Q: What does HSE06 with spin–orbit coupling give for p-type transport in AgBiS$_{2}$ (silver bismuth sulfide) (R-3m)?
A: The 300 K Seebeck coefficient when doped to 1e+18 carriers per cubic centimeter is 569 uV/K, the 300 K Seebeck coefficient when doped to 1e+19 carriers per cubic centimeter is 373 uV/K, the 300 K Seebeck coefficient when doped to 1e+20 carriers per cubic centimeter is 194 uV/K and the 300 K Seebeck coefficient when doped to 1e+21 carriers per cubic centimeter is 72 uV/K.

Q: What does HSE06 with spin–orbit coupling give for electron transport in La$_{4}$N$_{2}$Te$_{2}$S (C2/m)?
A: The 300 K Seebeck coefficient when doped to 1e+18 carriers per cubic centimeter is -540 uV/K, the 300 K Seebeck coefficient when doped to 1e+19 carriers per cubic centimeter is -343 uV/K, the 300 K Seebeck coefficient when doped to 1e+20 carriers per cubic centimeter is -151 uV/K and the 300 K Seebeck coefficient when doped to 1e+21 carriers per cubic centimeter is -27 uV/K.

Task: estimate the r2SCAN with spin–orbit coupling result for electron transport in Ba$_{2}$V$_{2}$O$_{7}$ (barium vanadium oxide) (C2/m).
Answer: 300 K Seebeck coefficient when doped to 1e+18 carriers per cubic centimeter -723 uV/K, 300 K Seebeck coefficient when doped to 1e+19 carriers per cubic centimeter -525 uV/K, 300 K Seebeck coefficient when doped to 1e+20 carriers per cubic centimeter -328 uV/K and 300 K Seebeck coefficient when doped to 1e+21 carriers per cubic centimeter -145 uV/K

Task: estimate the r2SCAN with spin–orbit coupling result for electron transport in Sr$_{2}$Ti$_{3}$O$_{8}$ (strontium titanium oxide) (C2/m).
Answer: 300 K Seebeck coefficient when doped to 1e+18 carriers per cubic centimeter -703 uV/K, 300 K Seebeck coefficient when doped to 1e+19 carriers per cubic centimeter -505 uV/K, 300 K Seebeck coefficient when doped to 1e+20 carriers per cubic centimeter -310 uV/K and 300 K Seebeck coefficient when doped to 1e+21 carriers per cubic centimeter -129 uV/K

Q: What does r2SCAN with spin–orbit coupling give for p-type transport in HgZnSe$_{2}$ (mercury zinc selenide) (I-42d) (remark: The undoped crystal's own electrons and holes change the coefficient by 10 μV/K or more up to 10¹⁸ per cm³ at 600 K and up to 10¹⁹ at 900 K, and the second set's often at heavier doping and lower temperature too. Those values, of which some even have their sign reversed, hang on the gap, and on giving electrons and holes the same relaxation time. r2SCAN usually makes a gap too narrow. HSE06 gives these bands a gap of 0.92 eV)?
A: The 300 K Seebeck coefficient when doped to 1e+18 carriers per cubic centimeter is 483 uV/K, the 300 K Seebeck coefficient when doped to 1e+19 carriers per cubic centimeter is 291 uV/K, the 300 K Seebeck coefficient when doped to 1e+20 carriers per cubic centimeter is 126 uV/K and the 300 K Seebeck coefficient when doped to 1e+21 carriers per cubic centimeter is 49 uV/K.

Task: estimate the HSE06 with spin–orbit coupling result for electron transport in Lu(SeO$_{3}$)F (P2$_{1}$/m).
Answer: 300 K Seebeck coefficient when doped to 1e+18 carriers per cubic centimeter -566 uV/K, 300 K Seebeck coefficient when doped to 1e+19 carriers per cubic centimeter -369 uV/K, 300 K Seebeck coefficient when doped to 1e+20 carriers per cubic centimeter -182 uV/K and 300 K Seebeck coefficient when doped to 1e+21 carriers per cubic centimeter -54 uV/K

Task: estimate the r2SCAN with spin–orbit coupling result for p-type transport in chalcopyrite CuInSe$_{2}$ (remark: The undoped crystal's own electrons and holes change the coefficient by 10 μV/K or more up to 10¹⁹ per cm³ at 300 K, up to 10²⁰ at 600 K and up to 10²⁰ at 900 K, and the second set's often at heavier doping and lower temperature too. Those values, of which some even have their sign reversed, hang on the gap, and on giving electrons and holes the same relaxation time. r2SCAN can close a real gap).
Answer: 300 K Seebeck coefficient when doped to 1e+18 carriers per cubic centimeter -36 uV/K, 300 K Seebeck coefficient when doped to 1e+19 carriers per cubic centimeter 196 uV/K, 300 K Seebeck coefficient when doped to 1e+20 carriers per cubic centimeter 174 uV/K and 300 K Seebeck coefficient when doped to 1e+21 carriers per cubic centimeter 68 uV/K

Q: What does r2SCAN with spin–orbit coupling give for electron transport in CoPdP (cobalt palladium phosphide) (P4/nmm) (remark: The undoped crystal's own electrons and holes change the coefficient by 10 μV/K or more up to 10²¹ per cm³ at 300 K, up to 10²¹ at 600 K and up to 10²¹ at 900 K, and the second set's often at heavier doping and lower temperature too. Those values hang on the overlap, and on giving electrons and holes the same relaxation time. r2SCAN can close a real gap. HSE06 gives these bands no gap)?
A: The 300 K Seebeck coefficient when doped to 1e+18 carriers per cubic centimeter is -29 uV/K, the 300 K Seebeck coefficient when doped to 1e+19 carriers per cubic centimeter is -29 uV/K, the 300 K Seebeck coefficient when doped to 1e+20 carriers per cubic centimeter is -30 uV/K and the 300 K Seebeck coefficient when doped to 1e+21 carriers per cubic centimeter is -32 uV/K.

Q: What does r2SCAN with spin–orbit coupling give for electron transport in TiNb$_{2}$O$_{7}$ (titanium niobium oxide) (Cm)?
A: The 300 K Seebeck coefficient when doped to 1e+18 carriers per cubic centimeter is -542 uV/K, the 300 K Seebeck coefficient when doped to 1e+19 carriers per cubic centimeter is -345 uV/K, the 300 K Seebeck coefficient when doped to 1e+20 carriers per cubic centimeter is -160 uV/K and the 300 K Seebeck coefficient when doped to 1e+21 carriers per cubic centimeter is -12 uV/K.

Task: estimate the r2SCAN with spin–orbit coupling result for electrons in BaInAlF6 (P3m1).
Answer: 300 K Seebeck coefficient when doped to 1e+18 carriers per cubic centimeter -569 uV/K, 300 K Seebeck coefficient when doped to 1e+19 carriers per cubic centimeter -374 uV/K, 300 K Seebeck coefficient when doped to 1e+20 carriers per cubic centimeter -206 uV/K and 300 K Seebeck coefficient when doped to 1e+21 carriers per cubic centimeter -84 uV/K

Task: estimate the r2SCAN with spin–orbit coupling result for electron transport in BaSrS$_{2}$ (barium strontium sulfide) (R-3m).
Answer: 300 K Seebeck coefficient when doped to 1e+18 carriers per cubic centimeter -501 uV/K, 300 K Seebeck coefficient when doped to 1e+19 carriers per cubic centimeter -306 uV/K, 300 K Seebeck coefficient when doped to 1e+20 carriers per cubic centimeter -129 uV/K and 300 K Seebeck coefficient when doped to 1e+21 carriers per cubic centimeter -32 uV/K

Q: What does HSE06 with spin–orbit coupling give for p-type transport in SrCa$_{8}$Sb$_{6}$ (strontium calcium antimonide) (R-3)?
A: The 300 K Seebeck coefficient when doped to 1e+18 carriers per cubic centimeter is 420 uV/K, the 300 K Seebeck coefficient when doped to 1e+19 carriers per cubic centimeter is 229 uV/K, the 300 K Seebeck coefficient when doped to 1e+20 carriers per cubic centimeter is 79 uV/K and the 300 K Seebeck coefficient when doped to 1e+21 carriers per cubic centimeter is 21 uV/K.

Task: estimate the r2SCAN with spin–orbit coupling result for electron transport in BaSrMgSb$_{2}$ (barium strontium magnesium antimonide) (Cmc2$_{1}$) (remark: The undoped crystal's own electrons and holes change the coefficient by 10 μV/K or more up to 10¹⁸ per cm³ at 900 K, and the second set's often at heavier doping and lower temperature too. Those values hang on the gap, and on giving electrons and holes the same relaxation time. r2SCAN usually makes a gap too narrow. HSE06 gives these bands a gap of 0.86 eV).
Answer: 300 K Seebeck coefficient when doped to 1e+18 carriers per cubic centimeter -379 uV/K, 300 K Seebeck coefficient when doped to 1e+19 carriers per cubic centimeter -191 uV/K and 300 K Seebeck coefficient when doped to 1e+20 carriers per cubic centimeter -58 uV/K

Q: What does r2SCAN with spin–orbit coupling give for holes in LaAsS (Pnma) (remark: The undoped crystal's own electrons and holes change the coefficient by 10 μV/K or more up to 10¹⁸ per cm³ at 300 K, up to 10¹⁹ at 600 K and up to 10²⁰ at 900 K, and the second set's often at heavier doping and lower temperature too. Those values, of which some even have their sign reversed, hang on the gap, and on giving electrons and holes the same relaxation time. r2SCAN usually makes a gap too narrow. HSE06 gives these bands a gap of 0.10 eV)?
A: The 300 K Seebeck coefficient when doped to 1e+18 carriers per cubic centimeter is 77 uV/K, the 300 K Seebeck coefficient when doped to 1e+19 carriers per cubic centimeter is 145 uV/K and the 300 K Seebeck coefficient when doped to 1e+21 carriers per cubic centimeter is 36 uV/K.

Task: estimate the HSE06 with spin–orbit coupling result for electron transport in LuTa$_{3}$O$_{9}$ (lutetium tantalum oxide) (P2$_{1}$/m).
Answer: 300 K Seebeck coefficient when doped to 1e+18 carriers per cubic centimeter -586 uV/K, 300 K Seebeck coefficient when doped to 1e+19 carriers per cubic centimeter -390 uV/K, 300 K Seebeck coefficient when doped to 1e+20 carriers per cubic centimeter -208 uV/K and 300 K Seebeck coefficient when doped to 1e+21 carriers per cubic centimeter -68 uV/K

Task: estimate the HSE06 with spin–orbit coupling result for electron transport in MoS$_{2}$ (molybdenum sulfide) (P-6m2).
Answer: 300 K Seebeck coefficient when doped to 1e+18 carriers per cubic centimeter -566 uV/K, 300 K Seebeck coefficient when doped to 1e+19 carriers per cubic centimeter -369 uV/K, 300 K Seebeck coefficient when doped to 1e+20 carriers per cubic centimeter -186 uV/K and 300 K Seebeck coefficient when doped to 1e+21 carriers per cubic centimeter -64 uV/K

Q: What does r2SCAN with spin–orbit coupling give for p-type transport in HfSeS (P3m1) (remark: The undoped crystal's own electrons and holes change the coefficient by 10 μV/K or more up to 10¹⁸ per cm³ at 900 K, and the second set's often at heavier doping and lower temperature too. Those values hang on the gap, and on giving electrons and holes the same relaxation time. r2SCAN usually makes a gap too narrow. HSE06 gives these bands a gap of 1.28 eV)?
A: The 300 K Seebeck coefficient when doped to 1e+18 carriers per cubic centimeter is 425 uV/K, the 300 K Seebeck coefficient when doped to 1e+19 carriers per cubic centimeter is 237 uV/K, the 300 K Seebeck coefficient when doped to 1e+20 carriers per cubic centimeter is 108 uV/K and the 300 K Seebeck coefficient when doped to 1e+21 carriers per cubic centimeter is 38 uV/K.

Task: estimate the r2SCAN with spin–orbit coupling result for electron transport in β-LiRhO$_{2}$.
Answer: 300 K Seebeck coefficient when doped to 1e+18 carriers per cubic centimeter -658 uV/K, 300 K Seebeck coefficient when doped to 1e+19 carriers per cubic centimeter -460 uV/K, 300 K Seebeck coefficient when doped to 1e+20 carriers per cubic centimeter -266 uV/K and 300 K Seebeck coefficient when doped to 1e+21 carriers per cubic centimeter -102 uV/K

Task: estimate the HSE06 with spin–orbit coupling result for electron transport in ScGaO$_{3}$ (scandium gallium oxide) (C2/c).
Answer: 300 K Seebeck coefficient when doped to 1e+18 carriers per cubic centimeter -401 uV/K, 300 K Seebeck coefficient when doped to 1e+19 carriers per cubic centimeter -211 uV/K and 300 K Seebeck coefficient when doped to 1e+20 carriers per cubic centimeter -69 uV/K

Task: estimate the r2SCAN with spin–orbit coupling result for electron transport in BaLaAuSe$_{2}$S (Cmcm).
Answer: 300 K Seebeck coefficient when doped to 1e+18 carriers per cubic centimeter -515 uV/K, 300 K Seebeck coefficient when doped to 1e+19 carriers per cubic centimeter -321 uV/K, 300 K Seebeck coefficient when doped to 1e+20 carriers per cubic centimeter -149 uV/K and 300 K Seebeck coefficient when doped to 1e+21 carriers per cubic centimeter -38 uV/K

Q: What does r2SCAN with spin–orbit coupling give for p-type transport in Cu$_{2}$WO$_{4}$ (copper tungsten oxide) (P-1) (remark: The undoped crystal's own electrons and holes change the coefficient by 10 μV/K or more up to 10¹⁹ per cm³ at 900 K, and the second set's often at heavier doping and lower temperature too. Those values, of which some even have their sign reversed, hang on the gap, and on giving electrons and holes the same relaxation time. r2SCAN usually makes a gap too narrow. HSE06 gives these bands a gap of 2.29 eV; The holes are so heavy that they may hop rather than move in bands, which the calculation assumes)?
A: The 300 K Seebeck coefficient when doped to 1e+18 carriers per cubic centimeter is 724 uV/K, the 300 K Seebeck coefficient when doped to 1e+19 carriers per cubic centimeter is 526 uV/K, the 300 K Seebeck coefficient when doped to 1e+20 carriers per cubic centimeter is 328 uV/K and the 300 K Seebeck coefficient when doped to 1e+21 carriers per cubic centimeter is 130 uV/K.

Q: What does r2SCAN with spin–orbit coupling give for electron transport in Sr$_{3}$Sc(BO$_{3}$)$_{3}$ (R-3) (remark: The electrons are so heavy that they may hop rather than move in bands, which the calculation assumes)?
A: The 300 K Seebeck coefficient when doped to 1e+18 carriers per cubic centimeter is -835 uV/K, the 300 K Seebeck coefficient when doped to 1e+19 carriers per cubic centimeter is -636 uV/K, the 300 K Seebeck coefficient when doped to 1e+20 carriers per cubic centimeter is -439 uV/K and the 300 K Seebeck coefficient when doped to 1e+21 carriers per cubic centimeter is -248 uV/K.

Q: What does r2SCAN with spin–orbit coupling give for electron transport in K$_{3}$Sb$_{2}$(NO$_{3}$)$_{2}$F$_{7}$ (C2/m)?
A: The 300 K Seebeck coefficient when doped to 1e+18 carriers per cubic centimeter is -706 uV/K, the 300 K Seebeck coefficient when doped to 1e+19 carriers per cubic centimeter is -507 uV/K, the 300 K Seebeck coefficient when doped to 1e+20 carriers per cubic centimeter is -307 uV/K and the 300 K Seebeck coefficient when doped to 1e+21 carriers per cubic centimeter is -93 uV/K.

Q: What does HSE06 with spin–orbit coupling give for p-type transport in Zn$_{3}$Ti$_{2}$O$_{7}$ (zinc titanium oxide) (Cmc2$_{1}$)?
A: The 300 K Seebeck coefficient when doped to 1e+18 carriers per cubic centimeter is 707 uV/K, the 300 K Seebeck coefficient when doped to 1e+19 carriers per cubic centimeter is 509 uV/K, the 300 K Seebeck coefficient when doped to 1e+20 carriers per cubic centimeter is 318 uV/K and the 300 K Seebeck coefficient when doped to 1e+21 carriers per cubic centimeter is 160 uV/K.

Task: estimate the HSE06 with spin–orbit coupling result for electron transport in Ba$_{2}$SrCaSb$_{2}$O (Immm).
Answer: 300 K Seebeck coefficient when doped to 1e+18 carriers per cubic centimeter -323 uV/K, 300 K Seebeck coefficient when doped to 1e+19 carriers per cubic centimeter -145 uV/K and 300 K Seebeck coefficient when doped to 1e+20 carriers per cubic centimeter -42 uV/K

Task: estimate the r2SCAN with spin–orbit coupling result for electron transport in InGaSnO$_{5}$ (indium gallium tin oxide) (P2/m).
Answer: 300 K Seebeck coefficient when doped to 1e+18 carriers per cubic centimeter -318 uV/K, 300 K Seebeck coefficient when doped to 1e+19 carriers per cubic centimeter -139 uV/K and 300 K Seebeck coefficient when doped to 1e+20 carriers per cubic centimeter -37 uV/K

Task: estimate the r2SCAN with spin–orbit coupling result for p-type transport in Cs$_{2}$SiAs$_{2}$ (Ibam).
Answer: 300 K Seebeck coefficient when doped to 1e+18 carriers per cubic centimeter 482 uV/K, 300 K Seebeck coefficient when doped to 1e+19 carriers per cubic centimeter 287 uV/K, 300 K Seebeck coefficient when doped to 1e+20 carriers per cubic centimeter 120 uV/K and 300 K Seebeck coefficient when doped to 1e+21 carriers per cubic centimeter 43 uV/K

Task: estimate the r2SCAN with spin–orbit coupling result for electron transport in thortveitite-type In$_{2}$Ge$_{2}$O$_{7}$ (C2/m).
Answer: 300 K Seebeck coefficient when doped to 1e+18 carriers per cubic centimeter -325 uV/K, 300 K Seebeck coefficient when doped to 1e+19 carriers per cubic centimeter -145 uV/K and 300 K Seebeck coefficient when doped to 1e+20 carriers per cubic centimeter -39 uV/K

Task: estimate the r2SCAN with spin–orbit coupling result for electron transport in DyCuW$_{2}$O$_{8}$ (dysprosium copper tungsten oxide) (P-1) (remark: The undoped crystal's own electrons and holes change the coefficient by 10 μV/K or more up to 10¹⁸ per cm³ at 900 K, and the second set's often at heavier doping and lower temperature too. Those values hang on the gap, and on giving electrons and holes the same relaxation time. r2SCAN usually makes a gap too narrow. In the DFT code and without spin-orbit coupling, HSE06 gives these bands a gap of 2.37 eV).
Answer: 300 K Seebeck coefficient when doped to 1e+18 carriers per cubic centimeter -627 uV/K, 300 K Seebeck coefficient when doped to 1e+19 carriers per cubic centimeter -429 uV/K, 300 K Seebeck coefficient when doped to 1e+20 carriers per cubic centimeter -234 uV/K and 300 K Seebeck coefficient when doped to 1e+21 carriers per cubic centimeter -75 uV/K

Q: What does r2SCAN with spin–orbit coupling give for holes in CaCuScSeS2 (Cmcm) (remark: The undoped crystal's own electrons and holes change the coefficient by 10 μV/K or more up to 10¹⁸ per cm³ at 900 K, and the second set's often at heavier doping and lower temperature too. Those values hang on the gap, and on giving electrons and holes the same relaxation time. r2SCAN usually makes a gap too narrow. HSE06 gives these bands a gap of 1.64 eV)?
A: The 300 K Seebeck coefficient when doped to 1e+18 carriers per cubic centimeter is 532 uV/K, the 300 K Seebeck coefficient when doped to 1e+19 carriers per cubic centimeter is 338 uV/K, the 300 K Seebeck coefficient when doped to 1e+20 carriers per cubic centimeter is 172 uV/K and the 300 K Seebeck coefficient when doped to 1e+21 carriers per cubic centimeter is 62 uV/K.

Q: What does r2SCAN with spin–orbit coupling give for electrons in SrAg2O4 (I41/a) (remark: The undoped crystal's own electrons and holes change the coefficient by 10 μV/K or more up to 10¹⁸ per cm³ at 900 K, and the second set's often at heavier doping and lower temperature too. Those values hang on the gap, and on giving electrons and holes the same relaxation time. r2SCAN usually makes a gap too narrow. HSE06 gives these bands a gap of 2.47 eV)?
A: The 300 K Seebeck coefficient when doped to 1e+18 carriers per cubic centimeter is -655 uV/K, the 300 K Seebeck coefficient when doped to 1e+19 carriers per cubic centimeter is -457 uV/K, the 300 K Seebeck coefficient when doped to 1e+20 carriers per cubic centimeter is -260 uV/K and the 300 K Seebeck coefficient when doped to 1e+21 carriers per cubic centimeter is -85 uV/K.

Q: What does HSE06 with spin–orbit coupling give for p-type transport in Ag$_{3}$PO$_{4}$ (Pmn2$_{1}$)?
A: The 300 K Seebeck coefficient when doped to 1e+18 carriers per cubic centimeter is 740 uV/K, the 300 K Seebeck coefficient when doped to 1e+19 carriers per cubic centimeter is 542 uV/K, the 300 K Seebeck coefficient when doped to 1e+20 carriers per cubic centimeter is 345 uV/K and the 300 K Seebeck coefficient when doped to 1e+21 carriers per cubic centimeter is 155 uV/K.